First-principles data

At the r2SCAN+rVV10 level, triclinic C₉H₁₂O₅ (space group P1̄) shows an E(VB) − E(VB−1) of 0.00 eV.
According to r2SCAN+U+rVV10, CsCu2PtCl8 (space group R-3) has a modulus of the Cu atomic spin moment with SO coupling of 0.31 Bohr magnetons and a net spin magnetic moment including spin–orbit interaction of 1.00 μB per formula unit.